Q: What does DFT-HSE06 give for Ba on Hf's site next to interstitial F in monoclinic HfO2 (P21/c) (remark: Ba_Hf–F_i can rearrange into a lower defect; the host may rearrange around Ba_Hf(0); F_i can rearrange into a lower defect)?
A: The association energy (energy cost of separating the pair) for Ba$_{Hf}^{0}$ + F$_{i}^{-1}$ → (Ba$_{Hf}$–F$_{i}$)$^{-1}$ is 1.82 eV.

Q: What does a model fitted to full electron-phonon transport (PBEsol, on bands fitted to HSE06's, with spin-orbit coupling) give for tetragonal BeHgSe$_2$ (I-42d, #122)?
A: The optimal orientation-averaged p-type S²σ from a model fitted to full e-ph matrix elements is 8.0 μW/(cm K²).

Q: What does DFT-r2SCAN give for trigonal Bi$_2$NiRh (P-3m1, #164)?
A: The Bi 6p orbital occupancy per atom is 3.2 and the E$_F$-referenced center of mass of the occupied Bi 6p partial DOS is -3.61 eV.

Task: estimate the DFT-HSE06 result for the vacancy–vacancy complex (Va$_{Se}$–Va$_{Zn}$) in zinc-blende SeZn (F-43m, #216).
Answer: (0/+1) CTL above the VBM 0.08 eV, (0/+1) CTL below the CBM 2.34 eV, (-2/0) CTL above the VBM 2.02 eV and (-2/0) CTL below the CBM 0.40 eV